Computed values

B2NP [P-4m2], at 6 GPa / r2SCAN / change in volume -2.378 %
Mo2V2C3 [#160], at 12 GPa / r2SCAN / change in volume -3.700 %